Calculated properties

Mn2RhPt in P4/mmm, tetragonal / r2SCAN / absorption of a small sphere in water (400 to 700 nm): 8.3 μm²/μm³ / absorption of a small sphere in water (700 to 1350 nm): 3.6 μm²/μm³